yttrium oxyiodide (YOI) (P4/nmm) | r²SCAN+rVV10 | cell volume V: 141.5 Å³ | number of formula units Z: 2 | volume per atom: 23.58 Å³
NiPtGeSi (Pm) | PET-OMat-S (machine-learned potential) | cell volume V: 117.2 Å³ | number of formula units Z: 2 | volume per atom: 14.65 Å³
Zn4Te3Se (P-43m) | LDA | cell volume V: 205.1 Å³ | number of formula units Z: 1
ordered Sn0.25Ge0.125Si0.625 (Pm) | MACE-MPA-0 (machine-learned potential) | cell volume V (8 atoms): 192.5 Å³
ZrOSe (P213) | r²SCAN+rVV10 | cell volume V: 197.9 Å³ | number of atoms in the cell: 12 | volume per atom: 16.49 Å³
Sn2Mg3SiN6 (P31m) | PBE+D3 | cell volume V: 158.6 Å³ | number of formula units Z: 1 | volume per atom: 13.22 Å³
V2Mn4Al3 (P-3m1) | r2SCAN | cell volume V: 125.5 Å³ | number of formula units Z: 1 | volume per atom: 13.95 Å³
SnGaZnSb3 (R3m) | r²SCAN+rVV10 | cell volume V (hexagonal axes, 18 atoms): 510.8 Å³
L12 CrPt3 (Pm-3m) | MACE-MPA-0 (machine-learned potential) | cell volume V (4 atoms): 60.33 Å³
La2NIBr2 (C2/m) | r²SCAN+rVV10 | cell volume V (Z = 4): 717.6 Å³ | volume per atom: 29.90 Å³
AuPd3B (Pm-3m) | r2SCAN | cell volume V (5 atoms): 72.00 Å³
W3Cr2Sc (Cm) | HSE06 | cell volume V (Z = 2): 179.3 Å³ | volume per atom: 14.95 Å³